Computed values

At the r2SCAN level, Nd2Fe15Al2 (R-3m) shows a unit-cell volume (hexagonal axes, 57 atoms) of 821.4 Å³.
At the r2SCAN level, Rb2UPuO6 (Fm-3m) shows a unit-cell volume of 651.2 Å³ and a number of atoms in the cell of 40.
According to MACE-MPA-0 (machine-learned potential), CoCu6 (Fmmm) has a unit-cell volume (28 atoms) of 333.8 Å³ and a volume per atom of 11.92 Å³.
At the r2SCAN+rVV10 level, CsAgHg2I6 (P21) shows a unit-cell volume of 807.2 Å³, a number of formula units Z of 2 and a volume per atom of 40.36 Å³.
At the PBEsol level, RuIrCu4Al6 (P2/m) shows a unit-cell volume of 168.0 Å³ and a number of atoms in the cell of 12.
According to r2SCAN, LiLuTl2 (Fm-3m) has a unit-cell volume of 373.3 Å³ and a number of atoms in the cell of 16.
At the r2SCAN level, Hf5ZrRh4Cu2 (I4/mmm) shows a unit-cell volume of 410.7 Å³ and a number of atoms in the cell of 24.
According to PBEsol, GaAlNAs (P3m1) has a unit-cell volume of 65.94 Å³ and a number of formula units Z of 1.
According to PET-OMATPES (a learned potential that was trained on r2SCAN), at its own relaxed structure and not DFT's, rock-salt VO (Fm-3m) has a unit-cell volume of 83.36 Å³ and a number of atoms in the cell of 8.
According to PBEsol, Mn2Fe5Co (P3m1) has a unit-cell volume of 79.42 Å³ and a number of formula units Z of 1.
At the MACE-MPA-0 (machine-learned potential) level, LaBiAl2O6 (Imm2) shows a unit-cell volume of 225.3 Å³ and a number of atoms in the cell of 20.
At the r2SCAN level, InGaRhS4 (Imma) shows a unit-cell volume of 553.3 Å³, a number of formula units Z of 4 and a volume per atom of 19.76 Å³.
According to HSEsol, c-BN has a unit-cell volume (8 atoms) of 46.08 Å³ and a volume per atom of 5.760 Å³.
According to r2SCAN+U, Li3Mn2Al3O8 (R-3m) has a unit-cell volume (hexagonal axes) of 434.4 Å³, a number of formula units Z of 3 and a volume per atom of 9.050 Å³.
According to HSE06, WO3 (Iba2) has a unit-cell volume of 1050 Å³ and a number of atoms in the cell of 64.
According to r2SCAN+rVV10, AlSi2Bi (P1) has a unit-cell volume (Z = 20) of 1870 Å³.
According to r2SCAN, La4SeS4 (C2/m) has a unit-cell volume of 532.5 Å³, a number of atoms in the cell of 18 and a volume per atom of 29.58 Å³.
At the MS2 level, WAs2 (I4/mmm) shows a unit-cell volume (6 atoms) of 106.5 Å³.
At the PBEsol level, GaTaCGe (R3m) shows a unit-cell volume (hexagonal axes) of 193.1 Å³ and a number of atoms in the cell of 12.
According to r2SCAN+rVV10, La2CoGaBi (P4/mmm) has a unit-cell volume (5 atoms) of 128.5 Å³.
According to PBEsol, CsKAuP (P21/m) has a unit-cell volume of 243.3 Å³, a number of atoms in the cell of 8 and a volume per atom of 30.41 Å³.
At the PBEsol level, La6Ge2SeS3 (C2) shows a unit-cell volume of 641.0 Å³ and a number of atoms in the cell of 24.
At the PBEsol level, SnAl2O4 (Ama2) shows a unit-cell volume of 391.1 Å³ and a number of atoms in the cell of 28.
At the PBEsol level, Zn2HfSnO6 (R3) shows a unit-cell volume (hexagonal axes, Z = 3) of 341.4 Å³ and a volume per atom of 11.38 Å³.
At the PBEsol level, Ta2MnFe7Cd2 (Pm) shows a unit-cell volume of 153.6 Å³, a number of atoms in the cell of 12 and a volume per atom of 12.80 Å³.
At the r2SCAN+rVV10 level, Bi4Te3S3 (R3m) shows a unit-cell volume (hexagonal axes, 30 atoms) of 909.6 Å³ and a volume per atom of 30.32 Å³.
According to HSE06, NaIn(CO3)2 (R-3) has a unit-cell volume (hexagonal axes, Z = 3) of 341.7 Å³.
According to r2SCAN+rVV10, BiRhTe (Pbca) has a unit-cell volume (Z = 8) of 569.3 Å³.
At the EAM (force field) level, Co3Pt5 (Pmm2) shows a unit-cell volume (Z = 1) of 108.5 Å³.
According to PBEsol, Rh3AgCu2Al2 (Pmmm) has a unit-cell volume of 105.8 Å³ and a number of atoms in the cell of 8.
According to r2SCAN+U, RbAgFeF6 (Pmmm) has a unit-cell volume (9 atoms) of 144.8 Å³.
At the r2SCAN level, Na2AlGaS4 (I-4) shows a unit-cell volume of 361.8 Å³ and a number of formula units Z of 2.